| formula | space group | case | theory | remark | result |
|---|---|---|---|---|---|
| TlNi3O6 | C2/m | - | r2SCAN | - | mean atomic volume 13.3 Å^3/atom |
| ordered In0.25Ga0.75N | R3m | - | GFN1-xTB (tight binding) | - | lowest q = 0 optical phonon frequency ν_opt (minus sign if imaginary) 59.31 cm-1 |
| Ca3Cu7Ga2 | R-3m | - | r2SCAN | - | free-carrier plasma energy without interband screening 3.80 eV; lowest plasmon frequency 11.87 eV; −ε1/ε2 at 633 nm 1.0; solar absorptance at zero transmittance 27 %; visible transmittance T_vis at a film thickness of 10 nm 35 %; width of the energy range where the principal components of Re ε differ in sign 0.00 eV |
| CuInSeS | I212121 | neutral indium vacancy defect, In-rich growth conditions | r2SCAN | - | defect formation energy (no ionic relaxation) 3.32 eV |
| Gd2O2Se (gadolinium oxyselenide) | P-3m1 | - | r2SCAN | - | maximum atomic magnetic moment μ_max 6.86 μ_B; magnetisation μ0M 0.00 T; min(E_non-FM) − EFM -6 meV per magnetic atom |
| DyRu2Si2 | I4/mmm | - | r2SCAN | - | ΔEf -0.98 eV/atom |
| ordered Mg0.5Zn0.5Se | Pmn21 | substitutional lithium impurity at the magnesium site | r2SCAN+rVV10 with HSE06 band edges | further charges may be stable | number of singly occupied orbitals in the 0 charge state 1; number of singly occupied orbitals in the -1 charge state 0.00 |
| palladosilicide (palladium silicide) | - | - | r2SCAN | - | absorptive part of the interband relative permittivity at 0.5 eV 13; absorptive part of the interband relative permittivity at 0.75 eV 22; absorptive part of the interband relative permittivity at 1 eV 16; absorptive part of the interband relative permittivity at 1.25 eV 18; absorptive part of the interband relative permittivity at 1.5 eV 23; absorptive part of the interband relative permittivity at 2 eV 20 |
| ScCr2Pd9 | P4/mmm | - | r2SCAN | - | (ρλ)_max (worst transport axis) 19.3 ×10⁻¹⁶ Ω m² |
| CaCu4Ga | Cmmm | - | r2SCAN | - | width of the energy range where the principal components of Re ε differ in sign 0.00 eV; ⟨ε2^inter⟩ (800–2500 nm) 25 |
| ordered Sr2.5Ca0.5Cd2 | P4/mmm | (001)-plane biaxial strain: -1% | SevenNet-0 (machine-learned potential) | - | strain energy Es 0.375 meV per atom; mean in-plane stress (negative in compression) -0.166 GPa |
| Sc2W3O12 | Pbcn | O vacancy, site 8d at 0.24 0.32 0.49, in the growth that favours it most | r2SCAN with HSE06 band edges | - | ΔEf(q = +2) with the Fermi energy at the VBM -4.34 eV; ΔEf(q = +1) with the Fermi energy at the VBM -0.78 eV; ΔEf(q = 0) with the Fermi energy at the VBM 2.89 eV; ΔEf(q = -1) with the Fermi energy at the VBM 8.81 eV; ΔEf(q = -2) with the Fermi energy at the VBM 15.04 eV |
| K4B10O15(OH)4 | C2/c | substitutional silicon impurity at the boron site, 8f (0.04, 0.34, 0.83), growth conditions giving the lowest defect formation energy | r2SCAN with HSE06 band edges | further charges may be stable | ΔEf(q = +1) with the Fermi energy at the VBM -1.87 eV |
| Sn2OF5 | C2/m | for T = 300 K | r2SCAN | - | 50% quantile of the κL-weighted phonon frequency distribution for a 100 nm grain size 55 cm-1; 90% quantile of the κL-weighted phonon frequency distribution for a 100 nm grain size 284 cm-1 |
| Hf4InC2P | P-6m2 | - | r2SCAN | - | calculated fundamental gap including spin–orbit effects 0.00 eV |
| RhPtGaAl | P4mm | - | r2SCAN | - | width of the energy range where the principal components of Re ε differ in sign 0.00 eV; ⟨ε2^inter⟩ (800–2500 nm) 26 |